DFT-r2SCAN predicts that As2O3 (Cc) has a unit cell volume of 340.2 Å³ and a number of atoms in the cell of 20.
DFT-PBEsol predicts that LaPt (Cmcm) has a conventional cell volume of 194.5 Å³ and a number of formula units Z of 4.